With HSE, we obtain for interstitial In in InNbO4 [C2/m] a (3+/+) charge transition level above the VBM of 2.71 eV and a (3+/+) charge transition level below the CBM of 2.35 eV. With r2SCAN with spin–orbit coupling, we obtain for hole carriers in Ba4InNbO8 [Cmmm] a thermoelectric power at 300 K and a carrier density of 1e+18 cm⁻³ of 643 μV/K, a thermoelectric power at 300 K and a carrier density of 1e+19 cm⁻³ of 447 μV/K, a thermoelectric power at 300 K and a carrier density of 1e+20 cm⁻³ of 268 μV/K and a thermoelectric power at 300 K and a carrier density of 1e+21 cm⁻³ of 143 μV/K. With HSE, we obtain for Ca on the Ag site in CaAcAgTe3 [P2_1/m] a (+/0) charge transition level above the VBM of 1.45 eV and a (+/0) charge transition level below the CBM of 0.03 eV. Calculations on C7H14Ag2N4S2 [P-1] with r2SCAN+rVV10 shifted to the HSE06 gap yield a n (λ = 589 nm, E at 22° to c) of 1.74, a refractive index at 589 nm in a direction 12° from the b axis of 1.75 and a refractive index at 589 nm in a direction 21° from the a axis of 2.05.